CAs2O5 (P213); r2SCAN+rVV10; total spin moment 0.00 μB/formula unit